AuBr$_{2}$S$_{2}$Se$_{4}$ (space group P$\bar{1}$) was studied in rev-vdW-DF2, where its unit cell volume equals 231.7 Å³ and its number of formula units Z equals 1.
Pb$_{2}$Se$_{2}$SnTe (space group Immm) was studied in MACE-MPA-0 (machine-learned potential), where its volume of the conventional unit cell (12 atoms) equals 373.0 Å³ and its volume per atom equals 31.09 Å³.
CuGaS$_{2}$ (copper gallium sulfide) (space group P4/mmm) was studied in DFT-r2SCAN, where its unit cell volume equals 62.67 Å³, its number of formula units Z equals 1 and its volume per atom equals 15.67 Å³.
Within PET-OMAD-S (machine-learned potential), Mg$_{2}$PdSc$_{2}$ (space group I4/mmm) is found to have a volume of the conventional unit cell of 206.9 Å³, a number of atoms in the cell of 10 and a volume per atom of 20.69 Å³.
Within DFT-r2SCAN, Pb$_{6}$SSe$_{6}$Sn (space group R3m) is found to have a conventional cell volume (hexagonal axes, Z = 3) of 1207 Å³.
Ag$_{2}$CoCu (space group R3m) was studied in PET-OMat-S (machine-learned potential), where its volume of the unit cell (hexagonal axes) equals 176.7 Å³ and its number of atoms in the cell equals 12.
Ni$_{4}$PdPt (space group R$\bar{3}$m) was studied in EAM (force field), where its volume of the conventional unit cell (hexagonal axes, 18 atoms) equals 238.6 Å³.
Within DFT-r2SCAN, WVSi2 (space group P4mm) is found to have a unit-cell volume (Z = 1) of 53.42 Å³.
AlZr (space group R$\bar{3}$m) was studied in DFT-PBEsol, where its unit cell volume (hexagonal axes) equals 1120 Å³ and its number of formula units Z equals 30.
Within DFT-r2SCAN, AuCu$_{4}$Er (space group F$\bar{4}$3m) is found to have a conventional cell volume of 349.9 Å³ and a number of formula units Z of 4.
BeLi$_{2}$Se$_{4}$Si (space group I$\bar{4}$) was studied in DFT-r2SCAN, where its cell volume V (16 atoms) equals 336.8 Å³.
Within DFT-PBE, C$_{2}$Cr$_{3}$Nb$_{6}$Ni$_{3}$ (space group Imm2) is found to have a unit-cell volume of 754.9 Å³ and a number of formula units Z of 4.
Within PET-MAD-S 1.6 (machine-learned potential), Ta$_{2}$VW$_{3}$ (space group Cmmm) is found to have a conventional cell volume of 194.0 Å³ and a number of atoms in the cell of 12.
AlMo (space group Cmcm) was studied in DFT-r2SCAN, where its volume of the unit cell (Z = 4) equals 120.9 Å³.
Within DFT-PBEsol, Au$_{7}$W (space group I4/mmm) is found to have a unit-cell volume (16 atoms) of 269.0 Å³.
CdZnSe2 (space group R3m) was studied in PET-OMAD-S (machine-learned potential), where its unit cell volume (hexagonal axes) equals 302.2 Å³ and its number of atoms in the cell equals 12.
Sc3In2N5 (space group I4/mmm) was studied in PET-MAD-S 1.6 (machine-learned potential), where its unit-cell volume equals 237.0 Å³, its number of formula units Z equals 2 and its volume per atom equals 11.85 Å³.
Within DFT-r2SCAN, FeHfSi (space group Pnma) is found to have a conventional cell volume (Z = 4) of 178.8 Å³ and a volume per atom of 14.90 Å³.
Within DFT-r2SCAN, CaMgSi (calcium magnesium silicide) (space group P$\bar{6}$2m) is found to have a unit cell volume (Z = 3) of 204.1 Å³.
Within r²SCAN+rVV10, CuSe$_{6}$V$_{2}$ (space group C2/m) is found to have a unit-cell volume (Z = 2) of 365.6 Å³.
Within DFT-PBEsol, TaNbN2 (space group Pmm2) is found to have a unit-cell volume (4 atoms) of 42.51 Å³.
Within rigid-ion Morse (force field), BaSrTi$_{2}$O$_{6}$ (BST50) (space group Pm) (remark: doubtful) is found to have a volume of the conventional unit cell of 124.5 Å³ and a number of atoms in the cell of 10.
Cs$_{7}$Li$_{4}$O$_{16}$Ta$_{4}$Tl (space group Pm) was studied in r²SCANh, where its volume of the conventional unit cell equals 647.0 Å³ and its number of formula units Z equals 1.
C$_{2}$HfNb (space group R$\bar{3}$m) was studied in DFT-r2SCAN, where its unit cell volume (hexagonal axes, Z = 6) equals 283.5 Å³.